Simulation summary

We ran Stillinger-Weber (force field) on CdZn5TeS2Se3 (space group Cm) and found that its cell volume V is 565.6 Å³, its number of atoms in the cell is 24 and its volume per atom is 23.57 Å³.
When La3Te4 (space group C2/m) is calculated with r2SCAN meta-GGA, the cell volume V (14 atoms) is 550.5 Å³.